Simulation summary

Calculations on bixbyite In2O3 (Ia-3) with MS2 yield a volume of the conventional unit cell of 1049 Å³ and a number of atoms in the cell of 80. Calculations on cubic Mo2ZnO4 (Fd-3m) with r²SCAN+U yield a unit-cell volume (56 atoms) of 673.1 Å³. With r²SCAN, we obtain for delafossite CrCuO2 a volume of the conventional unit cell (hexagonal axes) of 129.8 Å³ and a number of atoms in the cell of 12. With GGA-PBEsol, we obtain for orthorhombic PdSnS2 (Imma) a volume of the conventional unit cell (16 atoms) of 334.6 Å³.